- ScMgZn<sub>2</sub> (Fm-3m): r2SCAN energy above hull (E<sub>hull</sub>) 0.0 meV/atom, cohesive energy E<sub>c</sub> 2.50 eV per atom, Fermi-level density of states 0.33 per eV per atom, bare electronic specific heat coefficient γ 3.08 mJ/(mol K²), density 4.76 g/cm³